Calculated properties

GGA-PBEsol gives hexagonal NiPd5 (P-62m) a transverse sound velocity v_t of the polycrystalline aggregate of 2.166 km/s and a Debye temperature (elastic) of 301.5 K.
PET-OMat-S (machine-learned potential) gives monoclinic AlCs2Te4V (C2) a transverse sound velocity v_t of the polycrystalline aggregate of 0.995 km/s and a Debye temperature (elastic) of 94.33 K.
MACE-MPA-0+D3(BJ) (machine-learned potential) gives triclinic ordered HgSn0.5Ge0.5As1.5P0.5 (P1) a transverse sound velocity v_t of the polycrystalline aggregate of 1.409 km/s and a Debye temperature (elastic) of 160.3 K.
GGA-PBEsol gives monoclinic ordered CdS0.75Te0.125Se0.125 (Pm) a transverse sound velocity v_t of the polycrystalline aggregate of 1.781 km/s and a Debye temperature (elastic) of 201.4 K.